Q: What does r2SCAN give for AlBa<sub>3</sub>Sb<sub>3</sub> (#64)?
A: The magnetic moment per formula unit is 0.00 μB.

Q: What does r2SCAN give for Sr2Sc2Ge2O (I4/mmm)?
A: The magnetic moment per formula unit is 0.00 μB.

Q: What does r²SCAN+rVV10 give for K<sub>2</sub>TiF<sub>6</sub> (potassium hexafluorotitanate(IV)) (P-3m1, No. 164)?
A: The magnetic moment per formula unit is 0.00 μB.

Q: What does PBEsol give for Ti3SnO (Pm-3m)?
A: The magnetic moment per formula unit is 1.91 μB.